We ran r2SCAN+rVV10 on Ba2MgTe3 [No. 62] and found that its E_hull is 0.0 meV atom⁻¹, its cohesive energy Ec is 4.06 eV/atom, its ρ is 5.08 g/cm3 and its formation energy E_f calculated with spin–orbit coupling (SOC) is -1.751 eV/atom.
When Na2CdSnSe4 [No. 82] is calculated with MACE-MPA-0 (machine-learned potential) (remark: doubtful: it relaxed to a cell whose proportions differ from the given one's by over 8%), the cell volume per atom is 31.6 Å^3/atom.
When α-lithium gallate (at 300 kelvin) is calculated with r²SCAN, the cutoff frequency for 50% of the phonon heat transport is 124 cm^-1 and the cutoff frequency for 90% of the phonon heat transport is 290 cm^-1.
When FrMn(SeO4)2 [No. 12] is calculated with r2SCAN+U, the E_form is -1.28 eV/atom.
We ran r²SCAN on Nb4Co5As5 [No. 82] and found that its cell volume per atom is 15.8 Å^3/atom.
When a Ti-on-Ge substitution in amorphous GeO2 (mean of the individual site values) is calculated with HSE (remark: this method missed its lab check; a learned potential made the glass), the vertical defect level above Ev, charge state +1 to 0 is 2.28 eV, the vertical transition level (+1 → 0), depth below the conduction band minimum is 2.96 eV, the vertical defect level above Ev, charge state -1 to 0 is 4.36 eV and the vertical transition level (-1 → 0), depth below the conduction band minimum is 0.88 eV.
When CoNi3Si4 [No. 146] (biaxially strained by +3% in the (11-20) plane) is calculated with GGA-PBEsol, the density of electronic states g(E) within roughly 0.2 eV on either side of the Fermi level is 0.324 states/eV per atom, the elastic strain energy is 18.91 meV atom⁻¹ and the average of the two in-plane principal stresses (tension taken as positive) is 8.851 GPa.
We ran r²SCAN on TiNi2Pt9 [No. 123] and found that its per-atom electron population of the occupied Ti(3d) states is 2.8, its titanium 3d band centre (filled states only, Fermi level at zero) is -3.21 eV, its per-atom electron population of the occupied Ni(3d) states is 8.7, its nickel 3d band centre (filled states only, Fermi level at zero) is -1.90 eV, its per-atom electron population of the occupied Pt(5d) states is 8.9 and its platinum 5d band centre (filled states only, Fermi level at zero) is -3.74 eV.
When C22H30N12O8Zn [No. 2] is calculated with r2SCAN+rVV10, the electron eff. mass (24° off the (100) normal) is 5.7 m_0, the me* (6° from [011]) is 12 m_0 and the me* (11° from [11−1]) is 48 m_0.
When a Be-on-B substitution in Ca3SbBO3 [No. 194] (in the growth limit that most favours this defect) is calculated with r2SCAN with HSE06 band edges (remark: further charges may be stable), the defect formation energy E^f for a mid-gap Fermi level is 0.46 eV.
When Li2TiN2 [No. 164] is calculated with ensemble Monte Carlo (on r2SCAN's valleys corrected by HSE06) (remark: with imaginary phonons left out), the drop in electron drift velocity from its peak to its value at twice the peak field is 13 %, the electron peak velocity v_peak is 1.31 10⁷ cm/s, the applied field needed to bring electrons to 90% of their highest drift velocity is 590 kV/cm, the electron drift mobility in the field direction from Monte Carlo simulation is 77 cm²/(V s), the average energy per electron in an electric field of 100 kV/cm is 0.048 eV and the electron v_avg from x = 0 to 50 nm under an applied field of 100 kV/cm is 0.52 10⁷ cm/s.
We ran r2SCAN+SOC on neutral antisite Sc on the Au sublattice in Sc3Au2CuZn3 [No. 157] (supercell size: 27 atoms, reference: pure elements) (remark: doubtful: it includes the strain energy of another functional's geometry) and found that its formation enthalpy is 3.04 eV.
We ran r²SCAN on Ni6Ga2Al [No. 12] and found that its E_form is -0.28 eV/atom.
We ran r2SCAN+rVV10 on amorphous Hf73Ba27 oxynitride with 49% N (remark: a learned potential made the glass) and found that its mass density is 8.202 g/cm3, its elastic modulus is 99.069 GPa, its ⟨CN_cation⟩ is 5.692, its mean bond length ⟨d⟩ is 2.332 Å and its formation energy relative to the pure elements is -2.576 eV/atom.
When GeSe2 (germanium diselenide) [No. 140] is calculated with HSE, the frequency of the lowest Γ-point optical mode (negative values denote imaginary frequencies) is -97.47 cm^-1.
We ran r²SCAN on TiFeSb [Pnma] and found that its Ti 3d partial density of states at the Fermi level per eV per Ti atom is 0.44, its Fe 3d partial density of states at the Fermi level per eV per Fe atom is 0.54, its Sb 5s partial density of states at the Fermi level per eV per Sb atom is 0.005 and its Sb 5p partial density of states at the Fermi level per eV per Sb atom is 0.083.
When Ba2SrGa2As4 [C2/m] is calculated with r2SCAN+rVV10, the elastic stiffness constant C11 is 79.4 GPa, the elastic stiffness constant C12 is 23.2 GPa, the elastic stiffness constant C13 is 20.9 GPa, the elastic stiffness constant C22 is 85.4 GPa, the elastic stiffness constant C23 is 29.7 GPa and the elastic stiffness constant C33 is 80.2 GPa.
When Y10C3Bi4 [No. 139] is calculated with r2SCAN+rVV10, the computed Eg is 0.00 eV.
When Nb2SbO7F [Cmmm] (+3% biaxial strain in the (001) plane) is calculated with HSE, the computed Eg (direct) is 3.197 eV, the elastic strain energy is 34.55 meV atom⁻¹ and the average of the two in-plane principal stresses (tension taken as positive) is 14.68 GPa.
When Cs8AuCl3 [No. 12] is calculated with r2SCAN+rVV10, the number of interstitial electrons per formula unit is 0.82.
We ran r²SCAN on Nb8V2Mo [No. 12] and found that its ρλ figure of merit along the worst transport axis is 15.0 ×10⁻¹⁶ Ω m².
When Zn2SbAs [No. 29] (temperature: 600, bands: hse06, carriers: holes, doping: 19) is calculated with phonons at Γ and the response to a field (r2SCAN), the static dielectric constant used in AMSET is 26.0 and the effective POP energy is 18 meV.
We ran r2SCAN with HSE06 band edges on O vacancy in Sr3Sc4O9 [R3] (site 9b at 0.01 0.57 0.03) (remark: The perfect crystal gains by a distortion that a defect or a carrier set off in another calculation, so it is probably unstable at 0 K, and these numbers are for the undistorted form) and found that its number of unpaired electrons in the +2 charge state is 0.00, its number of unpaired electrons in the +1 charge state is 1, its number of unpaired electrons in the 0 charge state is 0.00 and its number of unpaired electrons in the -1 charge state is 1.
When CrAt3 [R-3] is calculated with r2SCAN+rVV10, the in-plane (ab) hole effective mass is 0.96 m_0 and the c-axis hole effective mass is 1.7 m_0.